Crystal & Symmetry & Functional & Result \\
\hline
Ba$_{2}$HfTiO$_{6}$ & Fm$\bar{3}$m & r²SCAN & unit cell volume 544.0 Å³; number of atoms in the cell 40 \\
HfZrMg$_{4}$ & Immm & GGA-PBEsol & unit-cell volume 256.2 Å³; number of formula units Z 2 \\
NaHg$_{2}$InS$_{4}$ & I$\bar{4}$2m & r2SCAN+rVV10 & conventional cell volume (16 atoms) 413.9 Å³ \\
AlNSeBr3 & P21/c & r2SCAN+rVV10 & unit cell volume (24 atoms) 663.4 Å³ \\
FeCo$_{2}$Pt$_{3}$Ni$_{2}$ & P4mm & MACE-MPA-0 (machine-learned potential) & unit-cell volume 104.3 Å³; number of atoms in the cell 8; volume per atom 13.04 Å³ \\
Cu$_{3}$AuS$_{2}$ & R32 & MACE-MPA-0 (machine-learned potential) & volume of the unit cell (hexagonal axes) 378.3 Å³; number of atoms in the cell 18 \\
WNi$_{7}$ & Fm$\bar{3}$m & SevenNet-0 (machine-learned potential) & unit cell volume 369.8 Å³; number of formula units Z 4 \\
K$_{2}$PbCuBr$_{6}$ & Fm$\bar{3}$m & PET-OMat-S (machine-learned potential) & conventional cell volume (40 atoms) 1341 Å³ \\